Computed values

Q: What does HSE06 with spin–orbit coupling give for p-type conduction in β-Ag3VO4?
A: The thermopower at 300 K for a doping level of 1e+18 cm⁻³ is 664 μV/K, the thermopower at 300 K for a doping level of 1e+19 cm⁻³ is 466 μV/K, the thermopower at 300 K for a doping level of 1e+20 cm⁻³ is 274 μV/K and the thermopower at 300 K for a doping level of 1e+21 cm⁻³ is 112 μV/K.

Task: estimate the HSE06 result for conduction-band electrons in lithium dysprosium oxide (LiDyO2) [Pnma].
Answer: thermopower at 300 K for a doping level of 1e+18 cm⁻³ -512 μV/K, thermopower at 300 K for a doping level of 1e+19 cm⁻³ -320 μV/K, thermopower at 300 K for a doping level of 1e+20 cm⁻³ -157 μV/K and thermopower at 300 K for a doping level of 1e+21 cm⁻³ -46 μV/K

Q: What does HSE06 with spin–orbit coupling give for p-type conduction in GaGeSe [R-3m]?
A: The thermopower at 300 K for a doping level of 1e+18 cm⁻³ is 437 μV/K, the thermopower at 300 K for a doping level of 1e+19 cm⁻³ is 249 μV/K, the thermopower at 300 K for a doping level of 1e+20 cm⁻³ is 90 μV/K and the thermopower at 300 K for a doping level of 1e+21 cm⁻³ is 29 μV/K.

Task: estimate the r2SCAN with spin–orbit coupling result for conduction-band electrons in wurtz-kesterite Li2ZnSnS4.
Answer: thermopower at 300 K for a doping level of 1e+18 cm⁻³ -392 μV/K, thermopower at 300 K for a doping level of 1e+19 cm⁻³ -203 μV/K, thermopower at 300 K for a doping level of 1e+20 cm⁻³ -78 μV/K and thermopower at 300 K for a doping level of 1e+21 cm⁻³ -60 μV/K

Q: What does HSE06 with spin–orbit coupling give for holes in Tl2PbZrSe4 [C2/c]?
A: The thermopower at 300 K for a doping level of 1e+18 cm⁻³ is 344 μV/K, the thermopower at 300 K for a doping level of 1e+19 cm⁻³ is 160 μV/K and the thermopower at 300 K for a doping level of 1e+20 cm⁻³ is 44 μV/K.

Q: What does r2SCAN with spin–orbit coupling give for p-type conduction in Cu2HgGeSeS3 [Cm] (remark: The undoped crystal's own electrons and holes change the coefficient by 10 μV/K or more up to 10¹⁸ per cm³ at 300 K, up to 10¹⁹ at 600 K and up to 10²⁰ at 900 K, and the second set's often at heavier doping and lower temperature too. Those values, of which some even have their sign reversed, hang on the gap, and on giving electrons and holes the same relaxation time. r2SCAN usually makes a gap too narrow. HSE06 gives these bands a gap of 0.95 eV)?
A: The thermopower at 300 K for a doping level of 1e+18 cm⁻³ is 515 μV/K, the thermopower at 300 K for a doping level of 1e+19 cm⁻³ is 369 μV/K, the thermopower at 300 K for a doping level of 1e+20 cm⁻³ is 198 μV/K and the thermopower at 300 K for a doping level of 1e+21 cm⁻³ is 71 μV/K.

Q: What does HSE06 with spin–orbit coupling give for holes in CaAg2S2 [P-3m1]?
A: The thermopower at 300 K for a doping level of 1e+18 cm⁻³ is 608 μV/K, the thermopower at 300 K for a doping level of 1e+19 cm⁻³ is 410 μV/K, the thermopower at 300 K for a doping level of 1e+20 cm⁻³ is 218 μV/K and the thermopower at 300 K for a doping level of 1e+21 cm⁻³ is 72 μV/K.

Task: estimate the HSE06 with spin–orbit coupling result for holes in Cs2PtC2 [P-3m1].
Answer: thermopower at 300 K for a doping level of 1e+18 cm⁻³ 676 μV/K, thermopower at 300 K for a doping level of 1e+19 cm⁻³ 477 μV/K, thermopower at 300 K for a doping level of 1e+20 cm⁻³ 278 μV/K and thermopower at 300 K for a doping level of 1e+21 cm⁻³ 71 μV/K

Task: estimate the r2SCAN with spin–orbit coupling result for conduction-band electrons in gallium aluminum selenide (GaAlSe3) [Cc].
Answer: thermopower at 300 K for a doping level of 1e+18 cm⁻³ -436 μV/K, thermopower at 300 K for a doping level of 1e+19 cm⁻³ -245 μV/K, thermopower at 300 K for a doping level of 1e+20 cm⁻³ -93 μV/K and thermopower at 300 K for a doping level of 1e+21 cm⁻³ -26 μV/K

Task: estimate the HSE06 with spin–orbit coupling result for conduction-band electrons in 6H-ZnSe [P6_3mc].
Answer: thermopower at 300 K for a doping level of 1e+18 cm⁻³ -240 μV/K and thermopower at 300 K for a doping level of 1e+19 cm⁻³ -83 μV/K

Task: estimate the r2SCAN with spin–orbit coupling result for conduction-band electrons in erbium palladium phosphide (ErPdP) [Pnma] (remark: The undoped crystal's own electrons and holes change the coefficient by 10 μV/K or more up to 10²⁰ per cm³ at 300 K, up to 10²⁰ at 600 K and up to 10²⁰ at 900 K, and the second set's often at heavier doping and lower temperature too. Those values hang on the overlap, and on giving electrons and holes the same relaxation time. r2SCAN can close a real gap. In the DFT code and without spin-orbit coupling, HSE06 gives these bands no gap).
Answer: thermopower at 300 K for a doping level of 1e+18 cm⁻³ -21 μV/K, thermopower at 300 K for a doping level of 1e+19 cm⁻³ -63 μV/K, thermopower at 300 K for a doping level of 1e+20 cm⁻³ -118 μV/K and thermopower at 300 K for a doping level of 1e+21 cm⁻³ -42 μV/K

Task: estimate the HSE06 with spin–orbit coupling result for electrons in AuCl [I41/amd].
Answer: thermopower at 300 K for a doping level of 1e+18 cm⁻³ -269 μV/K, thermopower at 300 K for a doping level of 1e+19 cm⁻³ -104 μV/K and thermopower at 300 K for a doping level of 1e+20 cm⁻³ -28 μV/K

Task: estimate the HSE06 with spin–orbit coupling result for holes in SrGe6N8 [Imm2].
Answer: thermopower at 300 K for a doping level of 1e+18 cm⁻³ 660 μV/K, thermopower at 300 K for a doping level of 1e+19 cm⁻³ 462 μV/K, thermopower at 300 K for a doping level of 1e+20 cm⁻³ 268 μV/K and thermopower at 300 K for a doping level of 1e+21 cm⁻³ 101 μV/K

Task: estimate the HSE06 with spin–orbit coupling result for conduction-band electrons in elpasolite Na2LiAlH6.
Answer: thermopower at 300 K for a doping level of 1e+18 cm⁻³ -556 μV/K, thermopower at 300 K for a doping level of 1e+19 cm⁻³ -360 μV/K, thermopower at 300 K for a doping level of 1e+20 cm⁻³ -180 μV/K and thermopower at 300 K for a doping level of 1e+21 cm⁻³ -65 μV/K

Task: estimate the HSE06 with spin–orbit coupling result for p-type conduction in Ge2Sb2Te5 [Cm].
Answer: thermopower at 300 K for a doping level of 1e+18 cm⁻³ -23 μV/K, thermopower at 300 K for a doping level of 1e+19 cm⁻³ -10 μV/K, thermopower at 300 K for a doping level of 1e+20 cm⁻³ 65 μV/K and thermopower at 300 K for a doping level of 1e+21 cm⁻³ 43 μV/K

Q: What does HSE06 give for holes in ErBi [Fm-3m]?
A: The thermopower at 300 K for a doping level of 1e+18 cm⁻³ is -5 μV/K, the thermopower at 300 K for a doping level of 1e+19 cm⁻³ is -5 μV/K, the thermopower at 300 K for a doping level of 1e+20 cm⁻³ is -5 μV/K and the thermopower at 300 K for a doping level of 1e+21 cm⁻³ is 5 μV/K.